[r²SCAN] RuRhGe3 (space group P-4c2): unit-cell volume (Z = 4) = 310.4 Å³
[LDA] In1 K1 Se2 (space group C2/c): volume of the unit cell = 1905 Å³, number of formula units Z = 16
[PET-MAD-S 1.6 (machine-learned potential)] Al5 As3 P2 (space group Cm): volume of the conventional unit cell = 438.6 Å³, number of formula units Z = 2
[PBE] Co14 Ga3 Tb2 (space group R3m): cell volume (hexagonal axes) = 748.4 Å³, number of formula units Z = 3, volume per atom = 13.13 Å³